DFT results

formula & symmetry & case & functional & remark & result \\
\hline
monoclinic Ba$_{6}$RhP$_{2}$I$_{3}$ & #12 & - & r2SCAN+rVV10 shifted to the HSE06 gap & - & refractive index at long wavelengths 2.61; electronic permittivity 6.81; refractive index at 589 nm 3.49; birefringence at long wavelengths 0.081; birefringence at 589 nm 0.262; onset of direct absorption at 1 per μm 2.02 eV \\
Zr2P & P-62m & - & r²SCAN & - & shear modulus 79 GPa; Young's modulus 201 GPa \\
AlGaP (68.75% Al)/GaAsP (75% P) heterojunction, coherently strained to (001)-oriented GaP & - & - & HSE06 + SOC & - & electron barrier from the first layer into the second 0.404 eV; hole barrier from the first layer into the second -0.620 eV; calculated first layer's gap 2.203 eV; calculated second layer's gap 1.987 eV \\
triclinic C$_{12}$H$_{18}$Cu$_{4}$I$_{4}$N$_{4}$ & #2 & - & r2SCAN+rVV10 & - & elastic constant (C24) -7.9 GPa; elastic constant (C25) 5.3 GPa; elastic constant (C26) -5.9 GPa; elastic constant (C34) -4.1 GPa; elastic constant (C35) 5.6 GPa; elastic constant (C36) -3.2 GPa \\
orthorhombic InAl$_{3}$P$_{3}$As & #38 & at a pressure of 1 GPa & GFN1-xTB (tight binding) & - & volume 22.3 Å³/atom \\
orthorhombic BaB$_{2}$S$_{6}$ & #64 & T/K = 300 & r²SCAN & - & median free path (heat carriers) 13 nm; median speed (heat carriers) 1.9 km/s; median lifetime (heat carriers) 4.9 ps \\
orthorhombic Bi$_{4}$Te$_{3}$S$_{3}$ & #31 & - & HSE06+D3(BJ) & doubtful & electron effective mass 0.24 m_e \\
hexagonal CeNiSiH$_{2}$ & #194 & - & r²SCAN & - & nearest neighbours (Ni–H) 1.59 Å; nearest neighbours (Ni–Si) 2.36 Å; nearest neighbours (Ce–H) 2.39 Å \\
orthorhombic lead oxide (PbO) & #31 & - & r2SCAN and r2SCAN+rVV10 & signs depend on the cell's orientation & Pockels coefficient (r33) -18.8 pm/V; Pockels coefficient (r13) -7.62 pm/V; Pockels coefficient (r51) -3.41 pm/V; Pockels coefficient (r23) -0.26 pm/V; Pockels coefficient (r42) -0.04 pm/V \\
trigonal intermetallic Rh$_{2}$In$_{3}$ & #164 & at a pressure of 16 GPa & HSE03 & - & volume 17.3 Å³/atom \\
ZrPtGe (100)/tungsten mononitride (10$\bar{1}$2) junction & - & - & r2SCAN+rVV10 & - & work of separation 4.44 J/m²; shortest distance across 2.15 Å \\
rhombohedral intermetallic La$_{4}$Mg$_{3}$Ga & #166 & +3% [1$\bar{1}$00] uniaxial strain & r²SCAN & - & lowest optical phonon at the zone centre (negative if imaginary) 59.34 cm⁻¹ \\